First-principles data

Pd2P2O7 (space group C2/c)
functional: GW (G0W0 from r²SCAN)
calculated least direct gap: 3.03 eV
quasiparticle weight at valence top: 0.68
quasiparticle weight at conduction bottom: 0.71
calculated band gap with spin-orbit coupling: 2.93 eV
calculated least direct gap with spin-orbit coupling: 2.99 eV

ordered Ni₃Sn₀.₅Ge₀.₅ (space group P6̄m2)
functional: r2SCAN meta-GGA
electrons per atom (filled shells, Ge 4s): 1.5
band centre from the Fermi level (filled shells, Ge 4s): -9.73 eV
electrons per atom (filled shells, Ge 4p): 3.1
band centre from the Fermi level (filled shells, Ge 4p): -4.65 eV

Si₂O₃(OH)₂ (space group C2)
functional: r²SCAN+rVV10 shifted to the HSE06 gap
refractive index at long wavelengths: 1.46
electronic permittivity: 2.14
refractive index at 589 nm: 1.47
birefringence at long wavelengths: 0.019
birefringence at 589 nm: 0.019
Abbe number: 91

C₅H₄O₄ (space group Cmcm)
functional: r²SCAN+rVV10
mean Bader charge (C): 0.61 e
mean Bader charge (H): 0.13 e
mean Bader charge (O): -0.89 e

Ti4NbNi (space group P4/mmm)
functional: r²SCAN+SOC
orbital moments (spins along c, Ni): 0.007 μB

Nd3FeO6 (space group Cmc21)
functional: r²SCAN+U
bulk modulus: 136 GPa

KRhCdH₆ (space group P312)
functional: HSE06 hybrid DFT
calculated least direct gap: 4.33 eV
calculated band gap with spin-orbit coupling: 3.20 eV

LaRh₂Si₂ (space group I4/mmm)
functional: r2SCAN meta-GGA
highest phonon frequency: 368 cm-1
mean phonon frequency: 211 cm-1
Debye temperature of the mean phonon frequency: 405 K
widest phonon gap: 37 cm-1
zero point energy: 39.3 meV/atom
isochoric specific heat at 298 K: 0.282 J/(g K)
experiment: Debye temperature 330 K

La₇SbS₅ (space group Cmcm)
functional: r²SCAN+rVV10
field gradient Vzz (Sb): -10.5 ×10²¹ V/m²
field gradient's asymmetry (Sb): 0.44
quadrupole coupling size (Sb): 137 MHz
highest NQR line (Sb): 39.8 MHz

fluorite-type NiSi₂(111)/monoclinic MgV₂O₆(001) junction
functional: r²SCAN+rVV10
shortest distance across: 1.72 Å
interface dipole: -0.02 eV

YPdAg (space group Cmcm)
functional: r2SCAN meta-GGA
resistivity times mean free path along worst axis: 21.2 ×10⁻¹⁶ Ω m²

RhIrSb (space group Pnma), (111) surface
functional: r2SCAN meta-GGA
remark: perhaps lowered by a distortion
surface energy: 1.27 J/m²

Cu₂Mn₂O₇ (space group Fdd2)
functional: HSE06 hybrid DFT
calculated least direct gap: 2.48 eV

C-type erbium pyrosilicate, 300 K
functional: r2SCAN meta-GGA
frequency below which heat is carried (50%): 60 cm-1
frequency below which heat is carried (90%): 174 cm-1

Hf₂RhAl₃ (space group P6₃/mmc)
functional: r2SCAN meta-GGA
magnetic moment: 0.24 μB per atom

C₁₀H₁₅Br₂Cl₃O (space group P2₁)
functional: r²SCAN+rVV10
electrons per atom (filled shells, C 2p): 2.8
band centre from the valence band top (filled shells, C 2p): -4.80 eV
electrons per atom (filled shells, H 1s): 0.7
band centre from the valence band top (filled shells, H 1s): -5.23 eV
electrons per atom (filled shells, O 2p): 4.7
band centre from the valence band top (filled shells, O 2p): -3.52 eV